{"compound": "ferroelectric LiNbO3", "space_group": "R3c", "system": "gap: HSE06, wavelength: 1550, pitch: 697, height: 775", "method": "Meep, on r2SCAN with the gap of HSE06", "efficiency η of a metalens zone (λ = 1550 nm) [%]": 36}
{"compound": "LaYTe3", "space_group": "Cmcm", "system": "missing Y atom (VY), in the growth limit that most favours this defect", "method": "r2SCAN+rVV10 with HSE06 band edges", "formation energy in the +1 charge state with the Fermi level at the valence band maximum [eV]": 2.83, "formation energy in the 0 charge state with the Fermi level at the valence band maximum [eV]": 2.71, "formation energy in the -1 charge state with the Fermi level at the valence band maximum [eV]": 2.72, "formation energy in the -2 charge state with the Fermi level at the valence band maximum [eV]": 2.79, "formation energy in the -3 charge state with the Fermi level at the valence band maximum [eV]": 2.94}
{"compound": "ordered Ba0.5Ca0.5Nb2O6", "space_group": "P4/mmm", "method": "HSE06", "computed band gap [eV]": 2.8}
{"compound": "Ag2CO3", "space_group": "C2/c", "method": "r2SCAN+rVV10", "formation energy [eV/atom]": -0.8, "expt.": "Ag2CO3 (P21/m): formation enthalpy -506 kJ/mol (298 K)"}
{"compound": "Pb2CdSnSe4", "space_group": "R3m", "method": "vdW-DF-cx", "remark": "doubtful: the gap is so narrow that the bands may be inverted", "directionally averaged hole effective mass (harmonic mean) [m₀]": 0.229}
{"compound": "RbNaMnCl4", "space_group": "P2_1/m", "method": "r2SCAN+U+rVV10", "energy above the ground-state hull [meV/atom]": 78, "density [g/cc]": 2.60}
{"compound": "RbKHgSb", "space_group": "P6_3mc", "method": "PBEsol", "formation energy [eV/atom]": -0.3}
{"compound": "MnSnSe3", "space_group": "P2_1/m", "method": "r2SCAN+rVV10", "manganese 3d occupation number per atom": 5.3, "manganese 3d band centre (filled states only, Fermi level at zero) [eV]": -3.31, "tin 5s occupation number per atom": 1.4, "tin 5s band centre (filled states only, Fermi level at zero) [eV]": -7.39, "tin 5p occupation number per atom": 2.0, "selenium 4p occupation number per atom": 4.6}
{"compound": "Ti6RuSb2", "space_group": "P-62m", "system": "Ru-99 Moessbauer spectrometry", "method": "r2SCAN", "Ru Mössbauer shift δ (w.r.t. Ru metal) [mm/s]": 0.39, "ruthenium nuclear quadrupole coupling e²Qq [mm/s]": 1.35, "main component Vzz of the EFG tensor at Ru [×10²¹ V/m²]": 17.4, "asymmetry parameter η of the Ru EFG tensor": 0.01}
{"compound": "cubic Laves phase EuPt2", "method": "PBEsol", "plasma frequency of the majority-spin carriers [eV]": 2.7, "majority-spin density of states at the Fermi level [per eV per atom]": 0.56, "majority-spin electron–phonon coupling constant λ": 0.20, "majority-spin transport electron-phonon coupling constant": 0.22, "plasma frequency of the minority-spin carriers [eV]": 3.3, "Fermi-level DOS of minority-spin electrons [per eV per atom]": 0.61}
{"compound": "PdPtS2", "space_group": "Pmmm", "method": "r2SCAN+SOC", "remark": "The undoped crystal's own electrons and holes change the coefficient by 10 μV/K or more up to 10¹⁹ per cm³ at 300 K, up to 10²⁰ at 600 K and up to 10²⁰ at 900 K, and the second set's often at heavier doping and lower temperature too. Those values hang on the gap, and on giving electrons and holes the same relaxation time. r2SCAN usually makes a gap too narrow. HSE06 gives these bands a gap of 0.96 eV", "intrinsic c-axis conductivity per unit relaxation time (σc/τ) at T = 300 K [×10¹⁸ per Ω m s]": 0.066, "intrinsic c-axis conductivity per unit relaxation time (σc/τ) at T = 600 K [×10¹⁸ per Ω m s]": 1.4, "intrinsic c-axis conductivity per unit relaxation time (σc/τ) at T = 900 K [×10¹⁸ per Ω m s]": 5.5}
{"compound": "Ti3N2", "space_group": "R-3c", "system": "dilute Cu impurity", "method": "r2SCAN", "solution energy of Cu [eV]": 2.51, "solution enthalpy ΔH_sol of Cu at the solid solubility limit [eV]": 2.54, "Cu solute misfit volume ΔV [Å³]": 12.5, "ΔH_sol(saturation) − ΔH_sol(elemental reference) [eV]": 0.02}
{"compound": "C15 ScNi2", "system": "(111) slab, outermost layer Sc, subsurface Ni", "method": "r2SCAN", "WF [eV]": 3.7}
{"compound": "AgGa5Te8", "space_group": "C2", "method": "r2SCAN+rVV10", "elastic stiffness constant C11 [GPa]": 64.1, "elastic stiffness constant C12 [GPa]": 28.2, "elastic stiffness constant C13 [GPa]": 12.6, "elastic stiffness constant C22 [GPa]": 54.6, "elastic stiffness constant C23 [GPa]": 28.4, "elastic stiffness constant C33 [GPa]": 63.9}
{"compound": "Ca3Ni7B2", "space_group": "R-3m", "method": "PBEsol+DMFT at 600 K with a fixed double counting, paramagnetic", "gap in the paramagnetic DMFT spectral function [eV]": 0.0, "effective mass enhancement from dynamical mean-field theory": 1.22, "DMFT electronic specific heat coefficient per formula unit [mJ/(mol K²)]": 6.7, "largest DMFT instantaneous local moment m_inst along the spin quantisation axis [μB]": 0.98, "largest screened local moment along one axis from paramagnetic DMFT [μB]": 0.06}
{"compound": "Hf2AlN MAX phase", "space_group": "P6_3/mmc", "method": "r2SCAN+rVV10, at 300 K with vibrations", "equilibrium volume at 300 K (r2SCAN + phonons) [Å³ per atom]": 15.65}
{"compound": "LiYSc4S8", "space_group": "R3m", "method": "r2SCAN", "in-plane (ab) electron effective mass [m₀]": 0.71, "effective mass of electrons along the crystallographic c axis [m₀]": 0.72}
{"compound": "Nd2Pd3Sb4", "space_group": "Cmce", "method": "r2SCAN+rVV10", "density [g/cc]": 9.04, "energy above the lowest-energy combination of other phases [meV/atom]": 71, "DOS(EF) [per eV per atom]": 0.53}
{"compound": "PbTiO3", "space_group": "R-3", "method": "r2SCAN", "in-plane (ab) hole effective mass [m₀]": 0.57, "m*h,∥c [m₀]": 0.78}
{"compound": "SrPd2AsH", "space_group": "Cmcm", "method": "r2SCAN", "N_4d(EF) of Sr in states/(eV·Sr atom)": 0.20, "N_4d(EF) of Pd in states/(eV·Pd atom)": 0.28, "N_4s(EF) of As in states/(eV·As atom)": 0.029, "N_4p(EF) of As in states/(eV·As atom)": 0.44, "N_1s(EF) of H in states/(eV·H atom)": 0.052}
{"compound": "Mn3FeNi2", "space_group": "P4/mmm", "method": "SevenNet-l3i5 (machine-learned potential)", "remark": "doubtful: it relaxed to a cell whose proportions differ from the given one's by over 8%", "polycrystalline shear modulus in the Voigt-Reuss-Hill approximation [GPa]": 60.06, "Young's modulus (Voigt–Reuss–Hill average) [GPa]": 167.6, "elastic stiffness constant C11 [GPa]": 328.4, "elastic stiffness constant C12 [GPa]": 311.3, "elastic stiffness constant C13 [GPa]": 206.7, "elastic stiffness constant C33 [GPa]": 328.8}
{"compound": "CoAl4B2O10", "space_group": "P2_1/c", "method": "r2SCAN+U", "compression modulus [GPa]": 232}
{"compound": "Cu0.25Ag0.75CrSe2", "space_group": "R3m", "system": "substitutionally disordered alloy", "method": "r2SCAN", "volume [Å³ per atom]": 21}
{"compound": "MnPS3(001) on cubic ZrO2(111)", "method": "r2SCAN+rVV10 with HSE06 band edges", "VBO (MnPS3 relative to ZrO2) [eV]": 0.50, "CBO (MnPS3 relative to ZrO2) [eV]": -1.51}
{"compound": "HfNbInC", "space_group": "P-3m1", "method": "rVV10", "formation energy [eV/atom]": -0.5}
{"compound": "CaAgSn2Se4", "space_group": "P2/m", "method": "r2SCAN+rVV10", "absorptive part of the interband relative permittivity at 0.5 eV": 11, "absorptive part of the interband relative permittivity at 0.75 eV": 15, "absorptive part of the interband relative permittivity at 1 eV": 6.3, "absorptive part of the interband relative permittivity at 1.25 eV": 1.9, "absorptive part of the interband relative permittivity at 1.5 eV": 4.8, "absorptive part of the interband relative permittivity at 2 eV": 5.7}
{"compound": "InCr5S8", "space_group": "C2/m", "method": "r2SCAN", "elastic stiffness constant C46 [GPa]": 10.0}
{"compound": "P4/mbm Mo3B2(201) on F-43m BAs(110)", "method": "r2SCAN+rVV10 with HSE06 band edges", "remark": "this method failed a lab check: a barrier's change between two metals on one substrate", "Ec − EF at the interface [eV]": 1.01, "EF − Ev at the interface [eV]": 0.744}
{"compound": "ZrSeS", "space_group": "Pmn2_1", "method": "r2SCAN+rVV10", "elastic stiffness constant C44 [GPa]": 5.3, "elastic stiffness constant C55 [GPa]": 7.3, "elastic stiffness constant C66 [GPa]": 49.1}
{"compound": "MnTeSe4", "space_group": "C2/m", "method": "r2SCAN+rVV10", "vibrational free energy F_vib at T = 50 K [meV/atom]": 24, "vibrational free energy F_vib at T = 100 K [meV/atom]": 19, "vibrational free energy F_vib at T = 200 K [meV/atom]": -5, "vibrational free energy F_vib at T = 298 K [meV/atom]": -40, "vibrational free energy F_vib at T = 600 K [meV/atom]": -191, "vibrational free energy F_vib at T = 1000 K [meV/atom]": -452}
{"compound": "Ge2Te2S", "space_group": "Cmc21", "system": "(100) surface, 5.8 Å film", "method": "PBEsol", "surface formation energy [J m-2]": 0.4}
{"compound": "AgCrF6", "space_group": "P-1", "method": "r2SCAN+U", "B/G": 1.82, "longitudinal acoustic velocity [km/s]": 3.47, "transverse elastic wave velocity vt [km/s]": 1.95, "Debye sound velocity vD [km/s]": 2.17, "θ_Debye [K]": 276, "κph,min [W m-1 K-1]": 0.75}